According to r2SCAN, orthorhombic SrTi2O5 (Cmcm) has an E_f of -3.34 eV/atom.
According to r2SCAN+D4, VO2(OH)·H2O (Pc) has an E_f of -1.68 eV/atom.
According to SCAN, trigonal Mo3Se2Te4 (P3m1) (remark: doubtful: it includes the strain energy of another functional's geometry) has an E_f of -0.38 eV/atom.
At the optB88-vdW level, orthorhombic Pd3Se (Cmcm) (remark: doubtful: it includes the strain energy of another functional's geometry) shows an E_f of -0.09 eV/atom.
According to r2SCAN, trigonal Nb4Ga2BC (P-31m) has an E_f of -0.60 eV/atom.
According to HSE06, hexagonal Sc6RuP2 (P-62m) has an E_f of -0.93 eV/atom.
According to PBE, KAsSe2 (Cc) has an E_f of -0.63 eV/atom.
At the r2SCAN level, Sc6MgSn (P4/mmm) shows an E_f of -0.23 eV/atom.
According to r2SCAN+D3(BJ), Na2AgAsS4 (I-4) has an E_f of -0.71 eV/atom.
At the r2SCAN+SOC level, tetragonal AgBiF4 (I41/amd) shows an E_f of -2.02 eV/atom.
According to r2SCAN, ZrPtSn (F-43m) has an E_f of -1.15 eV/atom.
According to r2SCAN, orthorhombic MoV2C (Cmcm) has an E_f of -0.34 eV/atom.
According to PET-OMat-S (machine-learned potential), TiNb2Pt (P42/mmc) has an E_f of -0.50 eV/atom.
At the PBE0 level, spinel Tm2CdS4 shows an E_f of -1.91 eV/atom.
At the PET-MAD-S 1.6 (machine-learned potential) level, hexagonal BaPdP (P-6m2) shows an E_f of -1.10 eV/atom.
According to r2SCAN+rVV10, C16H14N2O (P21/m) has an E_f of -0.06 eV/atom.